Simulation summary

## AgGa2Te3I in Cm, #8
r²SCAN+rVV10 results
unit cell volume: 454.6 Å³
number of formula units Z: 2
volume per atom: 32.47 Å³

## Y3Rh9B2As in P-3m1, #164
r²SCAN results
unit cell volume: 236.7 Å³
number of formula units Z: 1

## AlVO4 in I-4, #82
r²SCAN results
unit cell volume (Z = 2): 244.2 Å³
volume per atom: 20.35 Å³

## Ba2NdInS5 in Cmc21
r²SCAN+rVV10 results
unit cell volume (Z = 4): 979.2 Å³

## MgHfRh4Zn2 in P4/mmm, #123
MACE-MPA-0 (machine-learned potential) results
unit cell volume (Z = 1): 119.4 Å³

## CaIrAl4Si2 in P4/mmm, #123
r²SCAN results
unit cell volume (Z = 1): 143.5 Å³

## AgInTeSe in I2_12_12_1, #24
HISS+SOC results
unit cell volume (Z = 4): 491.5 Å³

## Sr2P2S6 in P2_1/c, #14
r²SCAN+rVV10 results
unit cell volume: 472.0 Å³
number of formula units Z: 2